Calculated properties

Crystal; Symmetry; System; Theory; Remark; Result
STe₂Zn₃; P3m1, no. 156; -0.5% uniaxial strain along [1-100]; DFT-LDA; doubtful: the gap is so narrow that the bands may be crossed or inverted; theoretical E_gap 0.11 eV
Li6AtBr5; C2/m; -; r2SCAN shifted to the HSE06 gap; -; "static refractive index n(0) 1.88; clamped-ion dielectric permittivity ε(∞) 3.55; n at 589 nm 1.93; long-wavelength birefringence 0.002; birefringence (λ = 589 nm) 0.002; νd 31"
As₃Ge₂PZn₂; C2, no. 5; -; DFT (PBEsol); -; conduction-band effective mass 0.04 m0
Nb₂Sb₃Ta; I4₁md, no. 109; -; MACE-MPA-0 (machine-learned potential); -; "G_VRH 68.87 GPa; Hill-averaged Young's modulus 178.9 GPa; c11 218.8 GPa; c12 150.3 GPa; c13 105.8 GPa; c33 191.0 GPa"
MgGa2TeS6; C2/c; -; r2SCAN meta-GGA; -; "hole effective mass at 7° from [101] 0.53 m0; hole mass 24° off the c-axis 3.7 m0; mh* (∥ b) 5.8 m0"
BiCl₆KSr; P3̄1c, no. 163; -; r2SCAN+rVV10 shifted to the HSE06 gap; -; "static refractive index n(0) 1.78; clamped-ion dielectric permittivity ε(∞) 3.15; n at 589 nm 1.82; long-wavelength birefringence 0.030; birefringence (λ = 589 nm) 0.032; νd 25"
B1 AsCe; -; -; r2SCAN+rVV10; -; "saturation magnetization 0.20 T; spin polarization P at the Fermi energy 87 %"
C₁₀H₁₀O₂S₂; C2/c, no. 15; -; r2SCAN+rVV10; -; "energy above the hull (EAH) 240 meV atom⁻¹; cohesive energy of the solid 4.79 eV per atom; ρ 1.55 g/cc"